crystal; symmetry; system; functional; calculated band gap [eV]; measured
Li2S·5H2O; Cmcm; -; r2SCAN+rVV10; 4.5; -
Ca2In2S5; P-3m1; -; DD-RSH-CAM with spin-orbit coupling; 2.2; -
TaCu; Cmcm; -; BEEF-vdW; 0.0; -
tetragonal potassium cadmium bromide (K₃CdBr₅); I4/mcm; -; HSE06 hybrid DFT; 4.0; -
tetragonal intermetallic CaAu₂In₂; I4/mmm; -; HSE12; 0.0; -
rhombohedral LuSF; R3̄m; -; r2SCAN meta-GGA; 2.7; -
TiPt3S4Se4; P3m1; at 1 GPa; HSE06+D3(BJ); 0.0; -
orthorhombic calcium metatantalate (CaTa₂O₆); Pnma; -; HSE06+D3; 5.2; CaTa2O6 (phase not stated): band gap = 4.0 eV
AgInBi; F-43m; (110) surface, 12.0 Å film; r2SCAN meta-GGA; 0.0; -
β-cristobalite-type germanium oxide; I4̄2d; +2.4% axial strain along [001] at fixed cross-section; mBJ; 6.5; unstrained GeO2 (rutile, P42/mnm): optical gap = 5.35 eV (direct-allowed transition)
Ti10TaW2MoN14; P1; -; r2SCAN meta-GGA; 0.0; -
rhombohedral intermetallic Ru₂PtNiAl₄; R3̄m; (112̄0) surface, t_film = 8.4 Å; HSE06 hybrid DFT; 0.0; -